| Crystal | Symmetry | Method | Result |
|---|---|---|---|
| Heusler LiNi2Ge | - | r2SCAN | unscreened free-carrier plasma energy ħω_p 6.51 eV; first (lowest) plasmon energy 17.35 eV; plasmonic quality factor −ε1/ε2 at 633 nm 0.30; solar absorptance of an opaque sample 38 %; T_lum (film thickness 10 nm) 37 %; mean imaginary part of the interband dielectric function from 800 to 2500 nm 11 |
| MgRh2Si2 | I4/mmm, No. 139 | r2SCAN | unscreened free-carrier plasma energy ħω_p 5.02 eV; minimum unscreened plasma energy over polarizations 4.59 eV; first (lowest) plasmon energy 17.75 eV; solar absorptance of an opaque sample 43 %; T_lum (film thickness 10 nm) 22 %; hyperbolic bandwidth 0.00 eV |
| BaPd2InSb | P4/nmm, No. 129 | r2SCAN | unscreened free-carrier plasma energy ħω_p 4.26 eV; minimum unscreened plasma energy over polarizations 3.79 eV; first (lowest) plasmon energy 11.49 eV; plasmonic quality factor −ε1/ε2 at 633 nm 0.82; solar absorptance of an opaque sample 40 %; T_lum (film thickness 10 nm) 52 % |
| ScZrFeCu | F-43m, No. 216 | r2SCAN | unscreened free-carrier plasma energy ħω_p 4.83 eV; first (lowest) plasmon energy 13.92 eV; plasmonic quality factor −ε1/ε2 at 633 nm 0.29; solar absorptance of an opaque sample 42 %; T_lum (film thickness 10 nm) 35 %; mean imaginary part of the interband dielectric function from 800 to 2500 nm 30 |
| TaPt12Al3 | P4/mmm | r2SCAN | unscreened free-carrier plasma energy ħω_p 2.89 eV; minimum unscreened plasma energy over polarizations 2.60 eV; solar absorptance of an opaque sample 42 %; T_lum (film thickness 10 nm) 11 %; hyperbolic bandwidth 0.00 eV; mean imaginary part of the interband dielectric function from 800 to 2500 nm 27 |
| LaCo5P2 | Immm, No. 71 | r2SCAN | unscreened free-carrier plasma energy ħω_p 2.86 eV; minimum unscreened plasma energy over polarizations 2.49 eV; first (lowest) plasmon energy 17.07 eV; plasmonic quality factor −ε1/ε2 at 633 nm 0.15; solar absorptance of an opaque sample 42 %; T_lum (film thickness 10 nm) 25 % |
| Ni9SiSb2 | P4/mmm | r2SCAN | unscreened free-carrier plasma energy ħω_p 3.24 eV; minimum unscreened plasma energy over polarizations 2.84 eV; first (lowest) plasmon energy 17.80 eV; plasmonic quality factor −ε1/ε2 at 633 nm 0.52; solar absorptance of an opaque sample 39 %; T_lum (film thickness 10 nm) 25 % |
| CaMgZn10 | Pmmm, No. 47 | r2SCAN | unscreened free-carrier plasma energy ħω_p 5.94 eV; minimum unscreened plasma energy over polarizations 5.41 eV; first (lowest) plasmon energy 11.71 eV; plasmonic quality factor −ε1/ε2 at 633 nm 0.38; solar absorptance of an opaque sample 27 %; T_lum (film thickness 10 nm) 16 % |